Compound  Space group  Case  Theory  Remark  Result
Pd4Zn2GaSn  P4/mmm  neutral Ga-on-Zn antisite (14-fold site), 32-atom cell  r2SCAN  -  avg. 1NN radial relaxation around the defect (+ outward, − inward) -0.006 Å; maximum atomic displacement in the host lattice 0.058 Å
LiCa2NpO6  R3  -  r2SCAN  -  heat of formation -2.90 eV per atom
AlOCl  Pmmn  -  PBE0  -  calculated minimum direct band gap 8.23 eV
ZrCuSiAs-type LaZnAsO  -  -  r2SCAN  -  energy above the hull (EAH) 0.0 meV per atom; cohesive energy per atom 4.86 eV per atom; density ρ 6.43 g/cc
AgMn2InSe4  I-42m  -  r2SCAN+rVV10  -  energy above the hull (EAH) 13 meV per atom; cohesive energy per atom 3.64 eV per atom; density ρ 5.18 g/cc
P63/mmc Zn (0001) on a Fm-3m Pd (111) substrate  -  -  r2SCAN+rVV10  -  work of separation per unit area 3.32 J/m^2; shortest film–substrate distance 2.42 Å; ΔΦ (Zn relative to Pd) -1.03 eV
BiTa3O9  P21/m  -  r2SCAN shifted to the HSE06 gap  -  refractive index n for 589 nm light polarised at 10° to the c axis 2.25; refractive index at 589 nm for light polarized along b 2.37; refractive index at 589 nm nearly normal to the bc plane 2.37
CoAsO4  I41md  -  HSE06  -  clamped-ion dielectric permittivity ε(∞) 5.23; index of refraction 2.29; double refraction 0.199; reflectivity below the band gap 0.153; electronic polarizability 7.50 Å³ per formula unit
Rb2PaWO6  Fm-3m  -  r2SCAN  -  mean Bader atomic volume of rubidium 20.4 Å³; mean Bader atomic volume of protactinium 15.9 Å³; mean Bader atomic volume of tungsten 9.5 Å³; mean Bader atomic volume of oxygen 13.4 Å³
Y2Ti2O5Te2  I4/mmm  -  r2SCAN+rVV10  -  vibrational Helmholtz free energy at 50 K 52 meV per atom; vibrational Helmholtz free energy at 100 K 49 meV per atom; vibrational Helmholtz free energy at 200 K 36 meV per atom; vibrational Helmholtz free energy at 298 K 14 meV per atom; vibrational Helmholtz free energy at 600 K -91 meV per atom; vibrational Helmholtz free energy at 1000 K -288 meV per atom
C10H24AlNO  P-1  -  r2SCAN+rVV10  -  modulus of the aluminum nuclear quadrupole coupling e²Qq/h 22.7 MHz; highest Al NQR frequency 6.10 MHz; O-site V_zz 20.5 ×10²¹ V/m²; EFG asymmetry (O) 0.44; modulus of the oxygen nuclear quadrupole coupling e²Qq/h 12.7 MHz; highest O NQR frequency 3.67 MHz
BaPd2GeSe4  I-42m  -  r2SCAN+rVV10  -  partial DOS of Ba 5d states at E_F per eV and Ba atom 0.049; partial DOS of Pd 4d states at E_F per eV and Pd atom 0.33; partial DOS of Ge 4s states at E_F per eV and Ge atom 0.034; partial DOS of Ge 4p states at E_F per eV and Ge atom 0.062; partial DOS of Se 4p states at E_F per eV and Se atom 0.16
HgIn2UI6  P1  -  r2SCAN+U shifted to the HSE06 gap  -  n(0) 2.26; clamped-ion dielectric permittivity ε(∞) 5.10; n(589 nm) 2.45; long-wavelength refractive-index anisotropy 0.089; birefringence value (Δn) at λ = 589 nm 0.146; photon energy at which the direct absorption coefficient reaches 1 μm⁻¹ 1.72 eV
Zr4InPN2  P-6m2  -  r2SCAN  -  partial DOS of Zr 4d states at E_F per eV and Zr atom 0.45; partial DOS of In 5s states at E_F per eV and In atom 0.024; partial DOS of In 5p states at E_F per eV and In atom 0.18; partial DOS of P 3p states at E_F per eV and P atom 0.074; partial DOS of N 2p states at E_F per eV and N atom 0.053
BaNb4O5F  P4/mmm  -  r2SCAN  -  D(E_F) 0.18 per eV per atom
Ca4Au5Zn2  P2/m  -  r2SCAN  -  nearest-neighbour Zn–Zn distance 2.42 Å; minimum gold–zinc bond distance d_min 2.53 Å; nearest-neighbour Au–Au distance 2.83 Å; minimum calcium–gold bond distance d_min 3.01 Å
Na2Ni2MnO6  C2/m  -  r2SCAN+U  -  electron effective mass along b 2.2 m0; effective electron mass at 4° to the ab-plane normal 6.1 m0; conduction-band effective mass at 4° from the a axis 23 m0
Pm-3m Rb3AuO (110) covered by R-3 MgTiO3 (01-12)  -  -  r2SCAN+rVV10 with HSE06 band edges  -  valence band step from Rb3AuO to MgTiO3 -3.11 eV; conduction band step from Rb3AuO to MgTiO3 1.18 eV
monoclinic HfO2  -  H in an interstitial position complexed with a Nb atom occupying a Hf lattice site  PBE0  -  E_b (isolated defects minus complex) for Nb_Hf⁺ + H_i⁺ → (Nb_Hf-H_i)²⁺ -0.15 eV; E_b (isolated defects minus complex) for Nb_Hf⁰ + H_i⁺ → (Nb_Hf-H_i)⁺ 0.08 eV; E_b (isolated defects minus complex) for Nb_Hf⁺ + H_i⁻ → (Nb_Hf-H_i)⁰ 0.88 eV; E_b (isolated defects minus complex) for Nb_Hf⁰ + H_i⁻ → (Nb_Hf-H_i)⁻ 0.36 eV; E_b (isolated defects minus complex) for Nb_Hf⁻ + H_i⁻ → (Nb_Hf-H_i)²⁻ -0.12 eV
Sr5Zr3F22  P21212  -  r2SCAN  -  largest linear electro-optic coefficient 0.41 pm/V; maximum electro-optic figure of merit n³r 1.56 pm/V; maximum electro-optic figure of merit n³r/ε (ε along the field) 0.16 pm/V
Mn4CuZnC2  P-6m2  -  r2SCAN+SOC  -  orbital moment of Cu for c-axis magnetisation 0.013 Bohr magnetons; orbital moment of Cu for a-axis magnetisation 0.013 Bohr magnetons
Mn2GaCrO6  P1  -  r2SCAN+U and HSE06  -  highest polar longitudinal optical phonon frequency 736 cm⁻¹
Mn4Ni15Sb  P4/mmm  -  r2SCAN  -  mean Bader charge on manganese atoms 0.68 e; mean Bader charge on nickel atoms -0.20 e; mean Bader charge on antimony atoms 0.32 e
zinc-blende InAs  F-43m  -  AFQMC on cohesion (against r2SCAN+rVV10)  -  ΔE_coh (AFQMC − DFT) -0.10 eV per atom
AgCu4In3  P3m1  -  MACE-MPA-0 (machine-learned potential)  without LO-TO splitting  highest optical phonon frequency at Γ 200 cm⁻¹
BaSm2Te4  Pnma  -  r2SCAN+rVV10  -  Ba-site V_zz -0.69 ×10²¹ V/m²; EFG asymmetry (Ba) 0.25; modulus of the barium nuclear quadrupole coupling e²Qq/h 3.94 MHz; highest Ba NQR frequency 1.99 MHz
MgAl2Te4  I-4  (100) facet, against: water  band alignment in G0W0 (on r2SCAN's bands)  about 0.4 eV more on a face of like energy  conduction-band margin for H₂ generation at pH 7 from one-shot GW 0.18 eV; limiting driving force for water splitting at pH 7 on the most stable surface (G0W0) 0.18 eV
Ta3TeI4Br3  P3m1  -  r2SCAN+rVV10  -  Ta-site V_zz -18.0 ×10²¹ V/m²; EFG asymmetry (Ta) 0.13; modulus of the tantalum nuclear quadrupole coupling e²Qq/h 1382 MHz; highest Ta NQR frequency 296 MHz; Te-site V_zz -0.61 ×10²¹ V/m²; EFG asymmetry (Te) 0.00
CrFe2Pd8  C2/m  -  r2SCAN  -  partial DOS of Cr 3d states at E_F per eV and Cr atom 0.76; partial DOS of Fe 3d states at E_F per eV and Fe atom 0.70; partial DOS of Pd 4d states at E_F per eV and Pd atom 0.31
Rb2CaP2O6  R-3m  -  r2SCAN  -  root-mean-square displacement of Rb along one axis at 298 K 0.125 Å; root-mean-square displacement of Ca along one axis at 298 K 0.080 Å; root-mean-square displacement of P along one axis at 298 K 0.077 Å; root-mean-square displacement of O along one axis at 298 K 0.113 Å
Zn2TaN3  Cmc21  H in an interstitial position, in the growth that favours it most  r2SCAN with HSE06 band edges  -  formation energy E_f of the defect with charge +1 for a Fermi level at the top of the valence band -0.75 eV; formation energy E_f of the defect with charge -1 for a Fermi level at the top of the valence band 4.65 eV
Zr1.5Sc1.5Fe2Si3  Cmcm  randomly mixed alloy  r2SCAN  -  energy of mixing 8.7 meV per atom; alloy interaction parameter 0.093 eV per shared site; density ρ 5.19 g/cc; excess volume relative to Vegard's law 0.0 %